Calculated properties

When CaNiIn₄ (Cmcm, #63) is calculated with r2SCAN, the reflectivity for light of wavelength 450 nm is 62 %, the reflectivity for light of wavelength 550 nm is 64 %, the reflectivity for light of wavelength 633 nm is 66 % and the reflectivity for light of wavelength 650 nm is 67 %.
When MoPt₂Cu (P4/mmm, #123) is calculated with r2SCAN, the reflectivity for light of wavelength 450 nm is 65 %, the reflectivity for light of wavelength 550 nm is 59 %, the reflectivity for light of wavelength 633 nm is 59 % and the reflectivity for light of wavelength 650 nm is 59 %.
We ran r2SCAN on ScTi2Cu4 (I4/mmm) and found that its reflectivity for light of wavelength 450 nm is 47 %, its reflectivity for light of wavelength 550 nm is 53 %, its reflectivity for light of wavelength 633 nm is 57 % and its reflectivity for light of wavelength 650 nm is 57 %.
When LaYPtZn (Amm2, #38) is calculated with r2SCAN, the reflectivity for light of wavelength 450 nm is 43 %, the reflectivity for light of wavelength 550 nm is 52 %, the reflectivity for light of wavelength 633 nm is 63 % and the reflectivity for light of wavelength 650 nm is 64 %.
We ran r2SCAN on Ti₃Pd₁₂Ag (P4/mmm, #123) and found that its reflectivity for light of wavelength 450 nm is 63 %, its reflectivity for light of wavelength 550 nm is 63 %, its reflectivity for light of wavelength 633 nm is 67 % and its reflectivity for light of wavelength 650 nm is 67 %.
We ran r2SCAN on Y₃Mg₃Rh₂Ga (P-62m, #189) and found that its reflectivity for light of wavelength 450 nm is 59 %, its reflectivity for light of wavelength 550 nm is 59 %, its reflectivity for light of wavelength 633 nm is 58 % and its reflectivity for light of wavelength 650 nm is 59 %.
When Cu2AgAu2Zn2 (C2/m) is calculated with r2SCAN, the reflectivity for light of wavelength 450 nm is 54 %, the reflectivity for light of wavelength 550 nm is 75 %, the reflectivity for light of wavelength 633 nm is 87 % and the reflectivity for light of wavelength 650 nm is 88 %.
When PtSnSi (R-3m, #166) is calculated with r2SCAN, the reflectivity for light of wavelength 450 nm is 56 %, the reflectivity for light of wavelength 550 nm is 64 %, the reflectivity for light of wavelength 633 nm is 72 % and the reflectivity for light of wavelength 650 nm is 73 %.
When C8H4Cl2S8 (C2/m) is calculated with r²SCAN+rVV10, the reflectivity for light of wavelength 450 nm is 15 %, the reflectivity for light of wavelength 550 nm is 11 %, the reflectivity for light of wavelength 633 nm is 9 % and the reflectivity for light of wavelength 650 nm is 9 %.
We ran r2SCAN on Y₆Mg₂C (C2/m, #12) and found that its reflectivity for light of wavelength 450 nm is 36 %, its reflectivity for light of wavelength 550 nm is 47 %, its reflectivity for light of wavelength 633 nm is 48 % and its reflectivity for light of wavelength 650 nm is 48 %.
We ran r2SCAN on TaMnFeCo (F-43m, #216) and found that its reflectivity for light of wavelength 450 nm is 55 %, its reflectivity for light of wavelength 550 nm is 55 %, its reflectivity for light of wavelength 633 nm is 54 % and its reflectivity for light of wavelength 650 nm is 54 %.
We ran r2SCAN on NbW4Mo3 (Pmmm) and found that its reflectivity for light of wavelength 450 nm is 56 %, its reflectivity for light of wavelength 550 nm is 56 %, its reflectivity for light of wavelength 633 nm is 59 % and its reflectivity for light of wavelength 650 nm is 60 %.
When ZrTi₂C₃ (P-3m1, #164) is calculated with r2SCAN, the reflectivity for light of wavelength 450 nm is 43 %, the reflectivity for light of wavelength 550 nm is 45 %, the reflectivity for light of wavelength 633 nm is 46 % and the reflectivity for light of wavelength 650 nm is 47 %.
We ran r2SCAN on Sc₂FeAu (P4/mmm, #123) and found that its reflectivity for light of wavelength 450 nm is 41 %, its reflectivity for light of wavelength 550 nm is 46 %, its reflectivity for light of wavelength 633 nm is 51 % and its reflectivity for light of wavelength 650 nm is 51 %.
We ran r2SCAN on CaIrZnGa (Cmc21) and found that its reflectivity for light of wavelength 450 nm is 54 %, its reflectivity for light of wavelength 550 nm is 58 %, its reflectivity for light of wavelength 633 nm is 61 % and its reflectivity for light of wavelength 650 nm is 61 %.
When MnIr₃ (I4/mmm, #139) is calculated with r2SCAN, the reflectivity for light of wavelength 450 nm is 67 %, the reflectivity for light of wavelength 550 nm is 68 %, the reflectivity for light of wavelength 633 nm is 68 % and the reflectivity for light of wavelength 650 nm is 69 %.
We ran r2SCAN on YPdB4 (I4/mmm) and found that its reflectivity for light of wavelength 450 nm is 37 %, its reflectivity for light of wavelength 550 nm is 46 %, its reflectivity for light of wavelength 633 nm is 52 % and its reflectivity for light of wavelength 650 nm is 52 %.
We ran r2SCAN on Ag₂Zn₃Al₂ (C2/m, #12) and found that its reflectivity for light of wavelength 450 nm is 75 %, its reflectivity for light of wavelength 550 nm is 80 %, its reflectivity for light of wavelength 633 nm is 81 % and its reflectivity for light of wavelength 650 nm is 81 %.
We ran r²SCAN+rVV10 on Pd₃Se₄ (R-3m, #166) and found that its reflectivity for light of wavelength 450 nm is 67 %, its reflectivity for light of wavelength 550 nm is 71 %, its reflectivity for light of wavelength 633 nm is 72 % and its reflectivity for light of wavelength 650 nm is 72 %.
We ran r2SCAN on WPdAu (P4/nmm) and found that its reflectivity for light of wavelength 450 nm is 57 %, its reflectivity for light of wavelength 550 nm is 60 %, its reflectivity for light of wavelength 633 nm is 66 % and its reflectivity for light of wavelength 650 nm is 66 %.
We ran r2SCAN on SrMg₉Ir₂ (I4₁/amd, #141) and found that its reflectivity for light of wavelength 450 nm is 64 %, its reflectivity for light of wavelength 550 nm is 64 %, its reflectivity for light of wavelength 633 nm is 64 % and its reflectivity for light of wavelength 650 nm is 64 %.
When BaRh₂P₂ (I4/mmm, #139) is calculated with r2SCAN, the reflectivity for light of wavelength 450 nm is 33 %, the reflectivity for light of wavelength 550 nm is 33 %, the reflectivity for light of wavelength 633 nm is 39 % and the reflectivity for light of wavelength 650 nm is 40 %.
When Ni₆Ge₂P (P-62m, #189) is calculated with r2SCAN, the reflectivity for light of wavelength 450 nm is 51 %, the reflectivity for light of wavelength 550 nm is 57 %, the reflectivity for light of wavelength 633 nm is 60 % and the reflectivity for light of wavelength 650 nm is 61 %.
We ran r2SCAN on SrIrO₃ (C2/c, #15) and found that its reflectivity for light of wavelength 450 nm is 30 %, its reflectivity for light of wavelength 550 nm is 31 %, its reflectivity for light of wavelength 633 nm is 34 % and its reflectivity for light of wavelength 650 nm is 34 %.
When La2Ir3ZnGe4 (P-4m2) is calculated with r2SCAN, the reflectivity for light of wavelength 450 nm is 40 %, the reflectivity for light of wavelength 550 nm is 46 %, the reflectivity for light of wavelength 633 nm is 50 % and the reflectivity for light of wavelength 650 nm is 52 %.
We ran r2SCAN on Sc₂PdIn₈ (P4/mmm, #123) and found that its reflectivity for light of wavelength 450 nm is 61 %, its reflectivity for light of wavelength 550 nm is 65 %, its reflectivity for light of wavelength 633 nm is 67 % and its reflectivity for light of wavelength 650 nm is 67 %.
We ran r2SCAN on CaPdPt₂Si₂ (P-3m1, #164) and found that its reflectivity for light of wavelength 450 nm is 51 %, its reflectivity for light of wavelength 550 nm is 62 %, its reflectivity for light of wavelength 633 nm is 65 % and its reflectivity for light of wavelength 650 nm is 64 %.
We ran r2SCAN on Pd₈Au₂Sn (C2/m, #12) and found that its reflectivity for light of wavelength 450 nm is 57 %, its reflectivity for light of wavelength 550 nm is 61 %, its reflectivity for light of wavelength 633 nm is 64 % and its reflectivity for light of wavelength 650 nm is 65 %.
We ran r2SCAN on NdCuSb2 (P4/nmm) and found that its reflectivity for light of wavelength 450 nm is 47 %, its reflectivity for light of wavelength 550 nm is 47 %, its reflectivity for light of wavelength 633 nm is 49 % and its reflectivity for light of wavelength 650 nm is 49 %.
When Cu₄SiP₁₀ (R3m, #160) is calculated with r2SCAN, the reflectivity for light of wavelength 450 nm is 40 %, the reflectivity for light of wavelength 550 nm is 43 %, the reflectivity for light of wavelength 633 nm is 41 % and the reflectivity for light of wavelength 650 nm is 40 %.
When MgRhPt₂ (Cmmm, #65) is calculated with r2SCAN, the reflectivity for light of wavelength 450 nm is 63 %, the reflectivity for light of wavelength 550 nm is 69 %, the reflectivity for light of wavelength 633 nm is 72 % and the reflectivity for light of wavelength 650 nm is 73 %.
When FrPbSn (P4/nmm, #129) is calculated with r2SCAN, the reflectivity for light of wavelength 450 nm is 43 %, the reflectivity for light of wavelength 550 nm is 38 %, the reflectivity for light of wavelength 633 nm is 32 % and the reflectivity for light of wavelength 650 nm is 33 %.